Calculated properties

When Rb2CuTaSe4 in Fddd is calculated with HSE, the calculated smallest direct gap is 3.08 eV, the calculated electronic band gap Eg with SOC included is 2.86 eV and the calculated smallest direct gap including spin–orbit coupling (SOC) is 3.03 eV. We ran r²SCAN on Ni2Fe5 in I4/mmm, no. 139 and found that its electron occupation of the 3d subshell per iron atom is 6.7, its barycentre of the filled part of the Fe 3d band referenced to the Fermi energy is -2.62 eV, its electron occupation of the 3d subshell per nickel atom is 8.8 and its barycentre of the filled part of the Ni 3d band referenced to the Fermi energy is -2.42 eV. We ran r²SCAN on Pt3NaO4 in Pm-3n, no. 223 and found that its E_form is -0.9 eV per atom. We ran HSE on ZrTlCsF6 in P312, no. 149 and found that its calculated energy band gap is 6.3 eV. When Sn3RuEu in Pm-3n, no. 223 is calculated with r²SCAN, the calculated energy band gap is 0.0 eV. We ran GGA-PBEsol on Zn2Cd3MgTe3Se3 in Cm, no. 8 and found that its calculated energy band gap is 0.8 eV. When VSiO2 in R-3m, no. 166 is calculated with r2SCAN+rVV10, the E_form is -1.9 eV per atom. When NpLi2Te3 in C2/m, no. 12 is calculated with r2SCAN+rVV10, the ΔE to next VB (same spin) is 0.10 eV. We ran r2SCAN+U on U4CeO10 in I4/mmm, no. 139 and found that its calculated energy band gap is 0.0 eV. We ran r²SCAN on Pt3La2P in Fmmm, no. 69 and found that its L* is 74, its CIELAB a* (+ red, − green) is 6, its b* is 2 and its C* value in CIELAB color space is 6. We ran the study of a defect in DD-RSH-CAM (with r2SCAN's lattice and size correction) on antisite Ba on the O sublattice (Ba_O) in Ruddlesden-Popper ZrBa2O4 in I4/mmm, no. 139 and found that its EC − ED (DD-RSH-CAM) is 0.43 eV, its acceptor charge transition level (CTL) of the defect above EV in DD-RSH-CAM is 5.69 eV and its depth of the deepest CTL from the closest band edge (DD-RSH-CAM functional) is 2.26 eV. When Zn5Ag6Mg in Immm, no. 71 is calculated with r²SCAN, the reflectance trough wavelength is 530 nm and the reflectivity at the dip is 57 %.